{"compound": "La2MgPd4Al3", "space_group": "#115", "method": "r²SCAN", "absolute value of the nuclear quadrupole coupling constant of magnesium [MHz]": 4.96, "max. NQR freq. (Mg) [MHz]": 1.49}
{"compound": "Ba6PtTi5O18", "space_group": "P3m1", "method": "r2SCAN + spin-orbit coupling", "spin-splitting energy ΔE (VB) [meV]": 0.00, "conduction-band spin splitting [meV]": 10, "CB spin-splitting coefficient α [eV Å]": 0.12}
{"compound": "VPd2Ag", "space_group": "#123", "method": "vdW-DF-C09", "V/N [Å³/atom]": 14.7}
{"compound": "RhCuAl6", "space_group": "#123", "method": "HSE06", "electronic DOS in a window of about ±0.2 eV centered on the Fermi energy [states/eV per atom]": 0.338}
{"compound": "Cu2Mg(PO4)2", "space_group": "#1", "method": "r²SCAN", "Cu rms displacement from equilibrium along a, ⟨u_a²⟩^(1/2), at 298 K [angstrom]": 0.088, "Cu rms displacement from equilibrium along b, ⟨u_b²⟩^(1/2), at 298 K [angstrom]": 0.095, "√⟨u_c²⟩ of Cu at 298 K [angstrom]": 0.084, "Mg rms displacement from equilibrium along a, ⟨u_a²⟩^(1/2), at 298 K [angstrom]": 0.091, "Mg rms displacement from equilibrium along b, ⟨u_b²⟩^(1/2), at 298 K [angstrom]": 0.086, "√⟨u_c²⟩ of Mg at 298 K [angstrom]": 0.074}
{"compound": "Ag2HfF6", "space_group": "#189", "system": "absolute temperature 300 K", "method": "r²SCAN", "50% quantile of the κ_L-weighted phonon frequency distribution [cm^-1]": 71, "90% quantile of the κ_L-weighted phonon frequency distribution [cm^-1]": 243}
{"compound": "interface of Hg0.125Zn0.8125Cd0.0625S0.4375Te0.5625 with Zn0.375Cd0.625S0.4375Se0.375Te0.1875 on InP(001)", "method": "HSE06 + spin-orbit coupling", "CBO (Zn0.375Cd0.625S0.4375Se0.375Te0.1875 − Hg0.125Zn0.8125Cd0.0625S0.4375Te0.5625) [eV]": -0.404, "VBO (Hg0.125Zn0.8125Cd0.0625S0.4375Te0.5625 − Zn0.375Cd0.625S0.4375Se0.375Te0.1875) [eV]": 0.377, "computed energy gap of Hg0.125Zn0.8125Cd0.0625S0.4375Te0.5625 [eV]": 1.606, "computed energy gap of Zn0.375Cd0.625S0.4375Se0.375Te0.1875 [eV]": 1.579}
{"compound": "RbBe2VF8", "space_group": "#148", "method": "r2SCAN+U", "net magnetic moment μ [μ_B/atom]": 0.17}
{"compound": "EuOF", "space_group": "R-3m", "method": "r²SCAN", "average Bader charge of Eu [e]": 2.14, "average Bader charge of O [e]": -1.32, "average Bader charge of F [e]": -0.82}
{"compound": "NaLa2OsO6", "space_group": "P21/c", "method": "r²SCAN", "n(La 5d) per atom summed over filled states": 1.1, "mean energy of the filled lanthanum 5d states measured from the valence band edge [eV]": -3.85, "n(La 4f) per atom summed over filled states": 0.2, "mean energy of the filled lanthanum 4f states measured from the valence band edge [eV]": -2.86, "n(Os 5d) per atom summed over filled states": 5.2, "mean energy of the filled osmium 5d states measured from the valence band edge [eV]": -4.35}
{"compound": "Zn3WN4", "space_group": "Pmn21", "method": "Boltzmann equation in r2SCAN", "coherence fraction κ_C/(κ_P + κ_C) at 300 K from r2SCAN BTE calculations [%]": 0.00, "anisotropy factor κ_lat(max)/κ_lat(min) at T = 300 K from the BTE with the r2SCAN meta-GGA": 1.25, "lattice thermal conductivity along the least conductive direction at 300 K (BTE, r2SCAN) [W/(m K)]": 33.03, "average relative linewidth ⟨Γ/ω⟩ at 300 K from the r2SCAN phonon Boltzmann equation [%]": 0.60, "directionally averaged lattice thermal conductivity κ_L at 300 K from the r2SCAN phonon BTE [W/(m K)]": 37.03, "r2SCAN orientationally averaged lattice thermal conductivity κ_lat for 20 nm grains at 300 K [W/(m K)]": 6.4}
{"compound": "LaTiIr2Ga", "space_group": "I-4m2", "method": "r2SCAN+SOC", "electronic DOS in a window of about ±0.2 eV centered on the Fermi energy [states/eV per atom]": 0.783}
{"compound": "PaGe3", "space_group": "#221", "method": "r²SCAN", "mean Pa Bader volume [Å^3]": 19.8, "mean Ge Bader volume [Å^3]": 19.1}
{"compound": "chromium monosulfide", "space_group": "#194", "method": "HSE12s", "remark": "not the ground state", "computed VBM–CBM gap [eV]": 0.00}
{"compound": "Ca6PdZn2", "space_group": "#71", "method": "r²SCAN", "computed VBM–CBM gap [eV]": 0.00}
{"compound": "MgZn2O3", "space_group": "#164", "system": "free holes", "method": "r2SCAN + spin-orbit coupling", "Seebeck coefficient (1e+18 cm⁻³ doping, 600 K) [μV/K]": 864, "Seebeck coefficient (1e+19 cm⁻³ doping, 600 K) [μV/K]": 666, "Seebeck coefficient (1e+20 cm⁻³ doping, 600 K) [μV/K]": 468, "Seebeck coefficient (1e+21 cm⁻³ doping, 600 K) [μV/K]": 280}